Computed values

compound & symmetry & method & result \\
\hline
Li$_{6}$Zn$_{3}$Ga$_{2}$WS$_{12}$ & P222, #16 & DFT-r2SCAN & rigidity modulus 17 GPa; Young's modulus (Y) 45 GPa \\
Sc2Ir3Zn & P-3m1 & DFT-r2SCAN & rigidity modulus 78.7 GPa; Young's modulus (Y) 207 GPa; Poisson ratio (ν) 0.32; density ρ 13.1 g/cm³; bulk modulus under hydrostatic loading 190 GPa; universal anisotropy index A^U 0.26 \\
Ti$_{9}$N & Cmmm, #65 & DFT-r2SCAN & rigidity modulus 75 GPa; Young's modulus (Y) 186 GPa \\
Na$_{2}$BeSiSe$_{4}$ & C2, #5 & DFT-r2SCAN & rigidity modulus 15 GPa; Young's modulus (Y) 39 GPa \\
NbWO4 & P-1 & DFT-r2SCAN & rigidity modulus 110 GPa; Young's modulus (Y) 291 GPa \\
C$_{6}$H$_{5}$O$_{7}$PSSn$_{2}$ & P$\bar{1}$, #2 & r2SCAN+rVV10 & rigidity modulus 9.5 GPa; Young's modulus (Y) 25.2 GPa; Poisson ratio (ν) 0.32; density ρ 2.97 g/cm³; bulk modulus under hydrostatic loading 15.0 GPa; universal anisotropy index A^U 10 \\
Mg$_{5}$AgIn & P4/mmm, #123 & DFT-r2SCAN & rigidity modulus 24.0 GPa; Young's modulus (Y) 61.1 GPa; Poisson ratio (ν) 0.28; density ρ 3.64 g/cm³; bulk modulus under hydrostatic loading 45.5 GPa; universal anisotropy index A^U 0.32 \\
Co$_{2}$VS$_{3}$ & P2$_{1}$/m, #11 & r2SCAN+rVV10 & rigidity modulus 26.4 GPa; Young's modulus (Y) 64.5 GPa; Poisson ratio (ν) 0.22; density ρ 4.34 g/cm³; bulk modulus under hydrostatic loading 30.1 GPa; universal anisotropy index A^U 5.9 \\